Calculated properties

r²SCAN predicts that a pair of Sn_Sr and Sr_Sn antisite defects in orthorhombic Sr2Sn (Pnma, No. 62) (charge: 0) has a site-exchange energy for two neighboring atoms of 4.18 eV.

r²SCAN gives a pair of Os_Th and Th_Os antisite defects in hexagonal Th7Os3 (P63mc, No. 186) (charge: 0) (remark: ends as another defect, in which an exchanged atom lies far from the site that it was given) a site-exchange energy for two neighboring atoms of 4.06 eV.

r²SCAN gives a pair of N_Zr and Zr_N antisite defects in orthorhombic Zr3N4 (Pnma, No. 62) (charge: 0) (remark: ends as another defect, in which an exchanged atom lies far from the site that it was given) a site-exchange energy for two neighboring atoms of 10.94 eV.

r²SCAN predicts that La and Nb on each other's sites in fergusonite LaNbO4 (C2/c) (charge: 0) has a site-exchange energy for two neighboring atoms of 3.19 eV.

r²SCAN predicts that a pair of Ca_In and In_Ca antisite defects in monoclinic Ca9In3O2 (C2/m, No. 12) (charge: 0) has a site-exchange energy for two neighboring atoms of 2.37 eV.

r²SCAN gives a pair of C_N and N_C antisite defects in hexagonal Al5C3N (P63mc, No. 186) (charge: 0) a site-exchange energy for two neighboring atoms of -0.76 eV.

r²SCAN gives a pair of Ga_Mn and Mn_Ga antisite defects in cubic Mn3GaC (Pm-3m, No. 221) (charge: 0) a site-exchange energy for two neighboring atoms of 1.81 eV.

r²SCAN predicts that a pair of Ga_Ge and Ge_Ga antisite defects in orthorhombic Ga2GeO4 (Ama2, No. 40) (charge: 0) has a site-exchange energy for two neighboring atoms of 1.33 eV.